Calculated properties

Calculations on hexagonal Mo<sub>2</sub>Co<sub>3</sub>Cu in P-6m2, No. 187 with HSE12 (remark: doubtful) yield a cell volume V (6 atoms) of 82.60 Å³.
Calculations on rhombohedral BiFeO3 in R3c with r²SCAN yield a cell volume V (hexagonal axes, Z = 6) of 372.9 Å³.
Calculations on SrO in P63/mmc with N12 yield a cell volume V of 79.53 Å³ and a number of atoms in the cell of 4.
With r2SCAN+rVV10, we obtain for orthorhombic LaPt<sub>4</sub>In in Cmmm, No. 65 a cell volume V (12 atoms) of 233.3 Å³.
With SevenNet-0 (machine-learned potential), we obtain for CuSbS2 in R-3m a cell volume V (hexagonal axes) of 229.0 Å³, a number of formula units Z of 3 and a volume per atom of 19.08 Å³.
With PET-OMat-S (machine-learned potential), we obtain for orthorhombic CaPdSi<sub>3</sub> in Cmmm, No. 65 a cell volume V (20 atoms) of 372.1 Å³.
With DFT-LDA, we obtain for tetragonal Zr<sub>2</sub>Al in I4/mcm, No. 140 a cell volume V of 236.7 Å³, a number of atoms in the cell of 12 and a volume per atom of 19.73 Å³.
Calculations on monoclinic dithallium tritelluride in Cc, No. 9 with r2SCAN+D4 yield a cell volume V of 723.4 Å³, a number of formula units Z of 4 and a volume per atom of 36.17 Å³.